First-principles data

| compound | space group | theory | remark | magnetic moment [μB/formula unit] |
|---|---|---|---|---|
| ZrBeC | P6<sub>3</sub>/mmc | DFT (r2SCAN) | - | 0.00 |
| Pd<sub>5</sub>Ni<sub>3</sub>Cu<sub>2</sub>C<sub>2</sub> | F-43m | DFT (PBE) | another spin order may be lower | 1.74 |
| SrSiOS2 | Cm | DFT (r2SCAN) | - | 0.00 |
| Sr<sub>8</sub>Pt<sub>7</sub>TiTe<sub>8</sub>O<sub>48</sub> | P312 | r2SCANh | - | 0.00 |
| MgRh2Si | Fm-3m | r2SCAN+rVV10 | - | 0.00 |
| Mg<sub>3</sub>TeSe<sub>2</sub> | Cc | DFT (r2SCAN) | - | 0.00 |
| BaCr2As2 | I4/mmm | DFT (PBEsol) | not the ground state | 4.33 |
| NiCrO4 | Cmcm | r2SCAN+U+rVV10 | - | 0.00 |
| La<sub>3</sub>Lu<sub>3</sub>MoSb<sub>2</sub> | P-62m | DFT (PBEsol) | - | 0.00 |
| Na3ScBr6 | R-3 | r2SCAN+rVV10 | - | 0.00 |
| Ni6SiSe2 | I4mm | DFT (r2SCAN) | - | 0.06 |
| TcGa31Sb8As24 | R3m | r2SCANh | - | 0.00 |
| BaPbRu<sub>2</sub>O<sub>6</sub> | Imm2 | DFT (LDA) | another spin order may be lower | 3.03 |
| MoPN | P3m1 | DFT (r2SCAN) | - | 0.00 |
| Ba(OH)I | P2<sub>1</sub>3 | DFT (r2SCAN) | - | 0.00 |
| L12-ordered Fe<sub>3</sub>Au | - | DFT (LDA) | doubtful | 7.69 |
| K4BeAs2 | R-3m | r2SCAN+rVV10 | - | 0.00 |
| Nb<sub>12</sub>InSi<sub>4</sub>C<sub>6</sub>Bi | P-6 | DFT (r2SCAN) | - | 0.00 |
| Lu(CN2)F | Pmmm | hybrid DFT (HSE06) | - | 0.00 |
| BaPd<sub>2</sub>As<sub>2</sub> | P4/mmm | DFT (r2SCAN) | - | 0.00 |
| AgAlTe2 | P-4m2 | DFT (r2SCAN) | - | 0.00 |
| Ba<sub>4</sub>Mn<sub>3</sub>O<sub>10</sub> | Cmce | DFT (r2SCAN) | - | 0.00 |
| ZrBr2Cl2 | P2/c | r2SCAN+rVV10 | - | 0.00 |
| K<sub>2</sub>WO<sub>4</sub> | C2/m | DFT (r2SCAN) | - | 0.00 |
| Al4C2SeS | R3m | DFT (r2SCAN) | - | 0.00 |
| LiAuGa | P63/mmc | DFT (r2SCAN) | - | 0.00 |
| VCl<sub>3</sub> | R-3 | r2SCAN+rVV10 | - | 2.0 |
| Cs<sub>3</sub>Cu<sub>3</sub>Sb<sub>2</sub> | C2/m | HSEsol | - | 0.33 |
| LaGa<sub>6</sub> | P4/nbm | r2SCAN+rVV10 | - | 0.00 |
| MnFe<sub>3</sub>Pt<sub>5</sub>Ni<sub>7</sub> | P2 | DFT (PBEsol) | another spin order may be lower | 19.11 |
| C<sub>14</sub>H<sub>20</sub>MnN<sub>2</sub>O<sub>10</sub> | P-1 | vdW-DF2 | - | 5.00 |
| Mn<sub>3</sub>HgS<sub>2</sub>Te<sub>2</sub> | P3m1 | hybrid DFT (HSE06) | not the ground state | 15.00 |